DFT results

* PbMoO2 in C2/m: rVV10 average of the 2 shortest interatomic distances from the Pb site 2.537 Å